First-principles data

1. CaC2-type barium peroxide, carriers: holes: PBEsol, with HSE06's band energies relative contribution of acoustic modes to the resistivity of holes, to the nearest 5% 15 %, density of states effective mass m*d of holes from HSE06 bands 4.39 mₑ
2. Mg2CdTe3 [Cc, #9]: PBEsol, with HSE06's band energies relative contribution of acoustic modes to the resistivity of holes, to the nearest 5% 10 %, τm (holes) 20 fs, hole mobility μh along the most favorable axis, calculated with full matrix elements 45 cm²/(V s), p-type Seebeck coefficient magnitude predicted by that model for 10¹⁸ carriers/cm³ 490 μV/K, density of states effective mass m*d of holes from HSE06 bands 1.14 mₑ, p-type weighted mobility μp(md*/m0)^(3/2) 53 cm²/(V s)